DFT results

[r2SCAN+rVV10] GeMo₂O₇ (Cmmm): magnetic moment per atom = 0.0 μB per atom
[r2SCAN] Ba₅Al (C2/m): magnetic moment per atom = 0.0 μB per atom
[r2SCAN+rVV10] RbGa₂I₈ (C2/m): magnetic moment per atom = 0.0 μB per atom
[HSE06] La6Ge3N2 (I4/mmm): magnetic moment per atom = 0.0 μB per atom